Calculated properties

* Ni2In3 (P-3m1), (11-20) surface, no spin: r2SCAN surface energy per unit area 1.08 J/m2
* MgHgS2 (Pmn21, #31): HSE06 average volume per atom 24.2 Å^3/atom
* SbF3 (Pnma, #62): r²SCAN+rVV10 energy above hull (E_hull) 5 meV/atom, crystal binding energy relative to isolated atoms 3.87 eV/atom, crystallographic density D_x 4.87 g/cc, SOC-corrected formation energy -2.493 eV/atom; vs lab value: SbF3 (Ama2): cohesive energy = 3.66 eV per atom (heats of formation), density = 4.38 g/cm³ (288 to 298 K), formation enthalpy = -217.2 kcal/mol (298 K)
* Mg5HfIn6 (Immm, #71): r2SCAN theoretical E_g (with SOC) 0.00 eV
* Sc2PtS (Cmcm): r2SCAN ε_1 at 633 nm 5.1, imaginary part of the dielectric function at 633 nm 8.6
* CdZn4Te4Se (Imm2, #44), holes: r²SCAN with spin–orbit coupling Seebeck coefficient S at T = 900 K and doping concentration 1e+18 cm⁻³ 616 μV/K, Seebeck coefficient S at T = 900 K and doping concentration 1e+19 cm⁻³ 419 μV/K, Seebeck coefficient S at T = 900 K and doping concentration 1e+20 cm⁻³ 230 μV/K, Seebeck coefficient S at T = 900 K and doping concentration 1e+21 cm⁻³ 88 μV/K
* LaPd2Sn2 (P21/m, #11): r2SCAN Pd–Sn nearest-neighbor distance 2.62 Å, La–Pd nearest-neighbor distance 3.29 Å
* GaAs/In0.125Al0.625Ga0.25P heterojunction grown on GaAs(001): HSE06 with spin–orbit coupling ΔE_c (In0.125Al0.625Ga0.25P relative to GaAs) -0.081 eV, ΔE_v (GaAs relative to In0.125Al0.625Ga0.25P) 0.697 eV, theoretical band gap of GaAs 1.304 eV, theoretical band gap of In0.125Al0.625Ga0.25P 1.921 eV
* AgCu15Mo8O32 (C2): r²SCANh average volume per atom 13.8 Å^3/atom
* KCuThS3 (Cmcm, #63): r2SCAN energy above hull (E_hull) 0.0 meV/atom, crystal binding energy relative to isolated atoms 4.95 eV/atom, crystallographic density D_x 4.75 g/cc, SOC-corrected formation energy -1.691 eV/atom
* stannite Cu2CdSnSe4, selenium vacancy (V_Se), defect formation energy minimized over growth conditions: r²SCAN with HSE06 band edges (remark: further charges may be stable) defect formation energy at the valence band maximum (q = 0) 1.23 eV
* Sr3P14 (P21/c, #14), carbon at the phosphorus position (C_P), crystallographic site 4e, x/a = 0.25, y/b = 0.0, z/c = 0.68: r²SCAN with HSE06 band edges photoluminescence linewidth at 300 K for recombination of a conduction-band electron with the defect in charge state 0 0.40 eV
* TaTiHf4Si4 (P4/m, #83): PBEsol bulk modulus B_0 164 GPa
* Bi4Te3Se3 (Cm, #8): r²SCAN+rVV10 formation energy per atom -0.37 eV/atom
* Ac3O4I (P4/mmm, #123), calculated at 600 K: r2SCAN κ_L along a 2.6 W m-1 K-1, lattice thermal conductivity κ_l in the b direction 2.6 W m-1 K-1, lattice thermal conductivity along the c axis 0.44 W m-1 K-1
* CsNaRuF6 (P312): r2SCAN saturation magnetization 0.13 T
* Sc2SiS (Cmcm), neutral S vacancy: HSE06 ΔM_tot per vacancy 0.00 μ_B
* WPtS3Se (P3m1, #156): HSE06 DOS near E_F (about ±0.2 eV) 0.121 states/eV per atom
* SrSnF6 (Fm-3m, #225), interstitial hydrogen (H_i): HSE06 (remark: further charges may be stable) E(+/-) - E_VBM 6.09 eV, E_CBM - E(+/-) 2.00 eV
* RuC2 (Pmmn, #59): PBEsol formation energy per atom 0.51 eV/atom
* LiTaIrIn (F-43m, #216): LMBJ harmonic average of the effective mass of holes over crystal directions 0.346 mₑ
* NASICON-type MnTi4(PO4)6, (01-12) face, P termination above 2 O: r²SCAN+U E − E_VBM of occupied surface states 1.12 eV, average surface stress (f_xx + f_yy)/2 (positive in tension) 0.8 N/m
* LiAm2RuO6 (P21/c, #14): r2SCAN saturation magnetization 0.90 T
* Pt (111) on top of MnPS3 (001): r²SCAN+rVV10 with HSE06 band edges (remark: this method failed a lab check: a barrier's change between two metals on one substrate) n-type SBH 1.09 eV, p-type SBH 1.89 eV
* NaMnInCl4 (P21/m): HSE06 theoretical E_g^dir 4.49 eV
* Ta2Ru5SiB2 (P4/mbm, #127): r2SCAN elastic shear modulus 168 GPa, Young's modulus of elasticity 426 GPa, Poisson coefficient 0.27, crystallographic density D_x 12.2 g/cc, bulk modulus 308 GPa, A_U 0.03
* RbK2Tl3Cl6 (C2/m): r²SCAN+rVV10 shifted to the HSE06 gap long-wavelength refractive index 1.80, high-frequency dielectric constant ε_∞ 3.24, n at 589 nm 1.84, zero-frequency electronic birefringence Δn(0) 0.006, Δn at 589 nm 0.006, Abbe value 26
* BeS (P63mc, #186): r2SCAN Raman shift of the strongest line 562 1/cm, area fraction of the most intense Raman line in per cent 41, differential Raman cross section per unit volume of the strongest line 50 ×10⁻⁹ per cm per sr, total Raman scattering efficiency 120 ×10⁻⁹ per cm per sr, average electronic contribution to the dielectric constant 4.95
* CaRh2O4 (Pnma, #62): HSE06 theoretical VBM–CBM gap 2.75 eV
* InSbS3 (Pnma, No. 62), europium replacing antimony: r²SCAN+rVV10 with HSE06 band edges E(0/-) - E_VBM 0.99 eV, E_CBM - E(0/-) 1.14 eV
* BaSr2O3 (Immm, #71), holes: HSE06 with spin–orbit coupling peak τ-scaled power factor σS²/τ at 300 K 52 ×10¹⁰ W/(m K² s), peak τ-scaled power factor σS²/τ at 600 K 74 ×10¹⁰ W/(m K² s), peak τ-scaled power factor σS²/τ at 900 K 85 ×10¹⁰ W/(m K² s)
* Rb2ThI4Br2 (C2/m, #12): HSE06 theoretical VBM–CBM gap 3.99 eV